First-principles data

Q: What does r²SCAN+rVV10 give for C₈H₂₄F₆N₂Tc (space group R3̄, #148)?
A: The shear modulus G is 5.1 GPa, the E is 13.9 GPa, the Poisson ratio is 0.37, the density is 1.71 g/cc, the bulk modulus (K) is 17.5 GPa and the Ranganathan–Ostoja-Starzewski anisotropy index is 0.44.

Q: What does r²SCAN+U give for SrMnCr2O8 (space group P-3m1)?
A: The shear modulus G is 22.0 GPa, the E is 59.4 GPa, the Poisson ratio is 0.35, the density is 3.48 g/cc, the bulk modulus (K) is 65.5 GPa and the Ranganathan–Ostoja-Starzewski anisotropy index is 1.9.

In the lab, WGe2 (I4/mmm) shows a density of 12.1 g/cm³ (MoSi2 type, X-ray density, Ge-rich limit of homogeneity range, X-ray powder diffraction).
Q: What does DFT (r2SCAN) give for tungsten digermanide (space group I4/mmm, #139)?
A: The shear modulus G is 156 GPa, the E is 368 GPa, the Poisson ratio is 0.18, the density is 12.1 g/cc, the bulk modulus (K) is 191 GPa and the Ranganathan–Ostoja-Starzewski anisotropy index is 0.10.

Q: What does r²SCAN+rVV10 give for C₉H₁₀ClNO₂ (space group P1̄, #2)?
A: The shear modulus G is 5.3 GPa, the E is 14.2 GPa, the Poisson ratio is 0.35, the density is 1.52 g/cc, the bulk modulus (K) is 13.2 GPa and the Ranganathan–Ostoja-Starzewski anisotropy index is 6.1.